Simulation summary

DFT (r2SCAN) predicts that LaRhPdSn (space group P-3m1) has a real part ε1 of the complex permittivity for 633 nm light of -0.85 and an imaginary dielectric function ε2(633 nm) of 12.
DFT (r2SCAN) gives La3Cu2Au4 (space group C2/m) a real part ε1 of the complex permittivity for 633 nm light of -9.2 and an imaginary dielectric function ε2(633 nm) of 6.8.